Calculated properties

We ran DFT-r2SCAN on K2PtC2 (space group P-3m1) (at 300 K) and found that its phonon frequency at 50% of cumulative κ_lat (grain size 100 nm) is 72 cm⁻¹ and its phonon frequency at 90% of cumulative κ_lat (grain size 100 nm) is 455 cm⁻¹.
When Pb substituting for In in Sc2InSe (space group P63/mmc) (1 in 8) is calculated with DFT-r2SCAN, the lattice parameter a is 3.697 Å, the c-axis lattice parameter is 15.24 Å, the average distance from the dopant site to its 6 nearest neighbors is 3.067 Å and the volumetric strain based on volume per atom is 0.144 %.
When the junction between GaP0.3125Sb0.6875 and InP0.875Sb0.125 (substrate: InP(001)) is calculated with HSE06+SOC, the valence-band edge of the first layer above that of the second layer is 0.523 eV and the computed energy gap of the second layer is 0.925 eV.
We ran DFT-HSE06 on vacancy-mediated gallium self-diffusion in wurtzite GaN (q=-3) (remark: not checked against measurements) and found that its barrier height for a single migration step of 3.18 Å (shortest jump length) is 2.24 eV.
We ran DFT-r2SCAN on tetragonal Ti6CN2 (space group P4_2/mnm) and found that its ρλ along the worst axis is 18.9 ×10⁻¹⁶ Ω m².
We ran DFT-r2SCAN on tetragonal YRhIrB2 (space group I-4m2) and found that its imaginary part of the dielectric constant due to interband transitions at 0.5 eV is 15, its imaginary part of the dielectric constant due to interband transitions at 0.75 eV is 16, its imaginary part of the dielectric constant due to interband transitions at 1 eV is 18, its imaginary part of the dielectric constant due to interband transitions at 1.25 eV is 14, its imaginary part of the dielectric constant due to interband transitions at 1.5 eV is 11 and its imaginary part of the dielectric constant due to interband transitions at 2 eV is 14.
We ran r2SCAN+rVV10 and r2SCAN on hexagonal Na3Sr3GaAs4 (space group P6_3mc) and found that its k²_max (thickness-shear mode) is 1.5 %, its highest e31,f under substrate clamping is 0.31 C/m2 and its maximum harvesting FOM (e31,f)²/(ε_0ε_r) is 0.69 GPa.
When C substituting for N (site 2 of 8) in Zn3In2Ge3N8 (space group Pm) (1 in 16) is calculated with DFT-r2SCAN, the substitution energy is 2.1 eV.